Simulation summary

1. In3O4 [Fd-3m, no. 227]: PBEsol with the coupling to phonons Sommerfeld coefficient 9.35 mJ/(mol K²)
2. Ti2Nb2C3Cl2 [P-3m1, no. 164]: PBEsol with the coupling to phonons Sommerfeld coefficient 10.24 mJ/(mol K²)